Computed values

MgRhIrO$_{6}$ (magnesium rhodium iridium oxide) (P-31c, #163) was studied in r2SCAN, where its energy above the convex hull equals 109 meV per atom, its cohesive energy E$_{c}$ equals 4.70 eV/atom, its DOS at the Fermi level equals 0.53 per eV per atom, its unrenormalized Sommerfeld coefficient γ$_{0}$ equals 11.16 mJ/(mol K²), its ρ equals 7.53 g/cc and its E$_{form}$ (SOC) equals -1.229 eV/atom.
CrV$_{2}$CN$_{2}$ (Fmmm, #69) (-1% biaxial strain in the (001) plane) was studied in PBEsol+DMFT, where its Sommerfeld coefficient γ equals 19.386 mJ/(mol K²).
Fe$_{8}$Co$_{2}$Ni intermetallic (C2/m, #12) was studied in r2SCAN, where its energy above the convex hull equals 25 meV per atom, its cohesive energy E$_{c}$ equals 4.77 eV/atom, its DOS at the Fermi level equals 0.48 per eV per atom, its unrenormalized Sommerfeld coefficient γ$_{0}$ equals 12.3 mJ/(mol K²) and its ρ equals 8.15 g/cc.
Within r2SCAN, YMn6Sn4Ge2 (P6/mmm) is found to have an energy above the convex hull of 11 meV per atom, a cohesive energy E$_{c}$ of 3.65 eV/atom, a DOS at the Fermi level of 0.52 per eV per atom, an unrenormalized Sommerfeld coefficient γ$_{0}$ of 16.0 mJ/(mol K²), a ρ of 7.41 g/cc and an E$_{form}$ (SOC) of -0.246 eV/atom.
Sc$_{4}$RhBi intermetallic (P2$_{1}$/m, #11) was studied in r2SCAN, where its energy above the convex hull equals 77 meV per atom, its cohesive energy E$_{c}$ equals 4.60 eV/atom, its DOS at the Fermi level equals 0.65 per eV per atom, its unrenormalized Sommerfeld coefficient γ$_{0}$ equals 9.24 mJ/(mol K²), its ρ equals 6.10 g/cc and its E$_{form}$ (SOC) equals -0.606 eV/atom.
VCrIr$_{3}$Ni$_{3}$ intermetallic (P-6m2, #187) was studied in PBEsol+DMFT, where its Sommerfeld coefficient γ equals 37.056 mJ/(mol K²).
Rb$_{2}$(NH$_{3}$)$_{2}$C$_{2}$ (C2/m, #12) was studied in r2SCAN, where its vibrational entropy at 50 K equals 37 J/(mol K), its vibrational entropy at 100 K equals 92 J/(mol K), its vibrational entropy at 200 K equals 178 J/(mol K), its vibrational entropy at 298 K equals 239 J/(mol K), its vibrational entropy at 600 K equals 367 J/(mol K) and its vibrational entropy at 1000 K equals 479 J/(mol K).
WPd$_{4}$ intermetallic (I4/m, #87) was studied in PBEsol+DMFT, where its Sommerfeld coefficient γ equals 9.750 mJ/(mol K²).
Cu$_{3}$Sn (Cu → Au substitution at 12 of 30 Cu sites) was studied in r2SCAN (remark: it fails the test of stability), where its relative formation volume equals -6.12 %, its formation enthalpy equals -0.0258 eV/atom and its energy relative to competing phases equals 0.079 eV/atom.
CoPt9Sn2 (P4/mmm) was studied in r2SCAN, where its energy above the convex hull equals 15 meV per atom, its cohesive energy E$_{c}$ equals 5.49 eV/atom, its DOS at the Fermi level equals 0.59 per eV per atom, its unrenormalized Sommerfeld coefficient γ$_{0}$ equals 16.8 mJ/(mol K²), its ρ equals 18.06 g/cc and its E$_{form}$ (SOC) equals -0.258 eV/atom.
Ca5Mg4Ga (P4/mmm) was studied in r2SCAN, where its energy above the convex hull equals 48 meV per atom, its cohesive energy E$_{c}$ equals 2.17 eV/atom, its DOS at the Fermi level equals 0.72 per eV per atom, its unrenormalized Sommerfeld coefficient γ$_{0}$ equals 16.9 mJ/(mol K²) and its ρ equals 2.05 g/cc.
Ca3Pt7Ga2 (R-3m) was studied in r2SCAN, where its energy above the convex hull equals 9 meV per atom, its cohesive energy E$_{c}$ equals 5.28 eV/atom, its DOS at the Fermi level equals 0.35 per eV per atom, its unrenormalized Sommerfeld coefficient γ$_{0}$ equals 9.8 mJ/(mol K²), its ρ equals 12.29 g/cc and its E$_{form}$ (SOC) equals -0.944 eV/atom.